Calculations on tetragonal Pt2ThS4 (space group I41/a) with r²SCAN yield an enthalpy of formation of -1.23 eV per atom.

With r²SCAN, we obtain for orthorhombic LiCr2N3 (space group Cmcm) an enthalpy of formation of -0.65 eV per atom.

With GGA-PBEsol, we obtain for rhombohedral Ti3Mo3Au2 (space group R32) an enthalpy of formation of -0.22 eV per atom.

Calculations on monoclinic BiInO4 (space group P21/c) with r²SCAN yield an enthalpy of formation of -1.30 eV per atom.

Calculations on tetragonal Ru2SiB2 (space group I4/mmm) with r²SCAN yield an enthalpy of formation of -0.46 eV per atom.

Calculations on tetragonal EuIr2As2 (space group P4/nmm) with r²SCAN yield an enthalpy of formation of -0.74 eV per atom.

Calculations on orthorhombic PrNi2AlSi2 (space group Cmmm) with r²SCAN yield an enthalpy of formation of -0.65 eV per atom.

Calculations on tetragonal Ti2Zn5Sn (space group P4/mmm) with r²SCAN yield an enthalpy of formation of -0.26 eV per atom.

Calculations on cubic ZrNbAl4 (space group F-43m) with HSE06 (remark: doubtful: it includes the strain energy of another functional's geometry) yield an enthalpy of formation of -0.48 eV per atom.

Calculations on monoclinic CeAu2Ge2 (space group C2/m) with r²SCAN yield an enthalpy of formation of -0.59 eV per atom.

Calculations on La3GeN (space group Pm-3m) with r2SCAN+rVV10 yield an enthalpy of formation of -1.07 eV per atom.

Calculations on tetragonal Ti4CuAg (space group P4/mmm) with GGA-PBEsol yield an enthalpy of formation of -0.11 eV per atom.

Calculations on tetragonal Na2CdSiSe4 (space group I-4) with PET-OMat-S+D3(BJ) (machine-learned potential) (remark: doubtful: it relaxed to a cell whose proportions differ from the given one's by over 8%) yield an enthalpy of formation of -0.76 eV per atom.

Calculations on triclinic Na3LuBrCl5 (space group P1) with PET-MAD-S 1.6 (machine-learned potential) yield an enthalpy of formation of -2.25 eV per atom.

With r²SCAN, we obtain for SnAs4O12 (space group Pbcn) an enthalpy of formation of -1.27 eV per atom.

Calculations on trigonal Cs3RbNa2BiAs (space group P3m1) with PET-MAD-S 1.6 (machine-learned potential) yield an enthalpy of formation of -0.48 eV per atom.

Calculations on Mg2HgZnTe3Se (space group Pm) with LDA yield an enthalpy of formation of -0.60 eV per atom.

Calculations on triclinic C13H12CuN2O8 (space group P-1) with r2SCAN+rVV10 yield an enthalpy of formation of -0.50 eV per atom.

Calculations on orthorhombic TiCuGa (space group Imma) with r²SCAN yield an enthalpy of formation of -0.38 eV per atom.

Calculations on triclinic C10H10Cl2N2OS (space group P-1) with r2SCAN+rVV10 yield an enthalpy of formation of -0.18 eV per atom.

With r²SCAN, we obtain for orthorhombic MgCoCu (space group Imma) an enthalpy of formation of 0.03 eV per atom.

With GGA-PBEsol, we obtain for orthorhombic Sc3CAs (space group Cmcm) an enthalpy of formation of -0.93 eV per atom.

Calculations on Ni3Sb2S2 (space group C2/m) with r²SCAN yield an enthalpy of formation of -0.33 eV per atom.

Calculations on monoclinic BaPt2GeSb (space group P21/m) with r²SCAN yield an enthalpy of formation of -0.86 eV per atom.

With optB88-vdW, we obtain for rhombohedral PdAu2Sn4 (space group R-3m) (remark: doubtful: it includes the strain energy of another functional's geometry) an enthalpy of formation of -0.21 eV per atom.

Calculations on orthorhombic Sc3SiC3 (space group Cmcm) with r²SCAN yield an enthalpy of formation of -0.61 eV per atom.

With r2SCAN+U, we obtain for rhombohedral YMo3(BO3)4 (space group R32) an enthalpy of formation of -2.60 eV per atom.

With r²SCAN, we obtain for tetragonal SrLaO2 (space group I41/amd) an enthalpy of formation of -2.95 eV per atom.

Calculations on orthorhombic LaAuSbBi (space group Pmm2) with r²SCAN yield an enthalpy of formation of -0.80 eV per atom.

With vdW-DF2, we obtain for SrHfCuAs2 (space group I-4m2) an enthalpy of formation of -0.70 eV per atom.

With r²SCAN, we obtain for Mg2CdV2O8 (space group P21/c) an enthalpy of formation of -2.51 eV per atom.

With r2SCAN+rVV10, we obtain for orthorhombic RbLiAc2S4 (space group Cmcm) an enthalpy of formation of -2.15 eV per atom.